First-principles data

With r2SCAN+D3(BJ), we obtain for SrHgAsI [R-3m, No. 166] a unit cell volume (hexagonal axes, 24 atoms) of 781.5 Å³.

Calculations on SrAl2TiO6 [P4/mmm, No. 123] with GGA-PBE yield a unit cell volume of 101.3 Å³ and a number of atoms in the cell of 10.

Calculations on L12 MnPd3 with r2SCAN meta-GGA yield a unit cell volume (Z = 1) of 59.40 Å³ and a volume per atom of 14.85 Å³.

With r2SCAN meta-GGA, we obtain for Ni2AlZr2N5 [Amm2, No. 38] a unit cell volume (20 atoms) of 218.0 Å³ and a volume per atom of 10.90 Å³.

With MS0, we obtain for BaLu2O4 [Fd-3m, No. 227] a unit cell volume of 937.1 Å³, a number of formula units Z of 8 and a volume per atom of 16.73 Å³.

With revTPSS, we obtain for W3Cr [Fm-3m, No. 225] a unit cell volume (16 atoms) of 231.8 Å³ and a volume per atom of 14.49 Å³.

Calculations on Ta4MoS10 [Cmcm] with r2SCAN+rVV10 yield a unit cell volume of 1150 Å³, a number of atoms in the cell of 60 and a volume per atom of 19.16 Å³.

With SevenNet-l3i5 (machine-learned potential), we obtain for K2AgInBr6 [Fm-3m, No. 225] a unit cell volume of 1364 Å³ and a number of formula units Z of 4.

Calculations on Bi2Fe2Ga2O9 [Pbam, No. 55] with r2SCAN+U yield a unit cell volume of 403.2 Å³ and a number of atoms in the cell of 30.

With r2SCAN meta-GGA, we obtain for Ni7Ge4 [Imm2, No. 44] a unit cell volume (22 atoms) of 264.9 Å³.

With GGA-PBEsol, we obtain for In5Ga3Bi8 [C2/m, No. 12] a unit cell volume of 900.4 Å³ and a number of formula units Z of 2.

Calculations on K3B6O10Cl (KBOC) [R3m, No. 160] with revPBE yield a unit cell volume (hexagonal axes, 60 atoms) of 841.8 Å³.